DFT results

## CrGa₂SbO₈ (space group Cmmm)
r²SCAN+U results
S_vib(50 K): 7 J/(mol K)
S_vib(100 K): 37 J/(mol K)
S_vib(200 K): 116 J/(mol K)
S_vib(298 K): 193 J/(mol K)
S_vib(600 K): 367 J/(mol K)
S_vib(1000 K): 511 J/(mol K)